Simulation summary

- Sn2PbSi (space group I-42d): DFT-r2SCAN density of states within about 0.4 eV of the Fermi energy 0.084 states/eV per atom, highest zone-center phonon frequency of the computed cell 324.3 cm⁻¹